Calculated properties

1. Cd4TeS3 (space group P-43m): r²SCAN incompressibility 54 GPa
2. SiS2 (space group I212121): r²SCAN E_form -0.70 eV atom⁻¹; vs measured: SiS2 (Ibam): formation enthalpy -250.6 kJ/mol (298 K)
3. CsCl-type LiAg (space group Pm-3m): r²SCAN E_form -0.16 eV atom⁻¹
4. Y4AgAl (space group P4/mmm): r²SCAN 4d-projected local density of states at the Fermi level per eV per yttrium atom 0.69, 4d-projected local density of states at the Fermi level per eV per silver atom 0.054, 3p-projected local density of states at the Fermi level per eV per aluminum atom 0.27
5. La2Rh2Ga (space group Cmce): r²SCAN plasma frequency 3.2 eV, root mean square electron velocity on the Fermi surface 0.32 ×10⁶ m/s, ω_log 6.6 meV, Allen–Dynes root-mean-square phonon frequency ω2 9.0 meV, λ⟨(ħω)²⟩ 120 meV², phonon energy ħω where cumulative λ(ω) reaches λ/2 7.0 meV
6. CdAsP (space group R3m): GGA-PBEsol incompressibility 50 GPa
7. Fe2RhPd3 (space group Cmmm): r²SCAN plasma frequency 5.19 eV, vF,rms 5.33 ×10⁵ m/s, ρ0λ product 12.6 ×10⁻¹⁶ Ω m², smallest intraband plasma frequency 4.97 eV, max. plasma freq. 5.50 eV, ρ0λ along the best axis 10.6 ×10⁻¹⁶ Ω m²
8. LiIrS2 (space group R-3m): GGA-PBEsol E_form -0.74 eV atom⁻¹
9. Ba2Ni2Rh (space group R-3m): r2SCAN+rVV10 N(EF) 0.51 per eV per atom
10. CdZnSe2 (space group P-4m2): HSE06 with spin–orbit coupling σ/τ at zero doping and T = 900 K 9.5e-05 ×10¹⁸ per Ω m s
11. KLi2UCl6 (space group C2/c): r2SCAN+U main component Vzz of the EFG tensor at K 1.25 ×10²¹ V/m², EFG asymmetry parameter η at the K site 0.73, absolute value of eQV_zz/h at the potassium nucleus 1.83 MHz, highest nuclear quadrupole resonance frequency of potassium 0.992 MHz, main component Vzz of the EFG tensor at Li 0.024 ×10²¹ V/m², EFG asymmetry parameter η at the Li site 0.48
12. RuRh2Pd (space group P4/mmm): MACE-MPA-0 (machine-learned potential) incompressibility 248 GPa
13. HfTa2Sb (space group Cmcm): r²SCAN DOS at EF with SOC 0.48 per eV per atom
14. SnSe2(0001)/rhombohedral MoS2(0001): r2SCAN+rVV10 with HSE06 band edges barrier height for holes going from SnSe2 to MoS2 -0.60 eV, barrier height for electrons going from MoS2 to SnSe2 -0.75 eV
15. Al2O3 (space group Pna21): r²SCAN Froehlich coupling parameter of the electron polaron 1.92, electron polaron binding energy 177 meV, e⁻ polaron eff. mass 0.57 m_0, effective longitudinal optical phonon frequency 90 meV
16. RuPS (space group P21/c): HSE06 with spin–orbit coupling thermopower S (undoped, best-conducting direction, 600 K) 295 μV K⁻¹, thermopower S (undoped, best-conducting direction, 900 K) 98 μV K⁻¹, S (undoped, second-best conducting axis, 600 K) -342 μV K⁻¹, S (undoped, second-best conducting axis, 900 K) 566 μV K⁻¹, intrinsic S at T = 600 K along the principal axis with the smallest σ 617 μV K⁻¹, intrinsic S at T = 900 K along the principal axis with the smallest σ -117 μV K⁻¹